First-principles data

Co6FePt7 (space group C2/m, no. 12), ε_biax = +3% in the (001) plane
functional: GGA-PBEsol
largest Co–ligand distance in the first coordination shell: 2.711 Å
ε⊥ (normal to the (001) plane): -2.572 %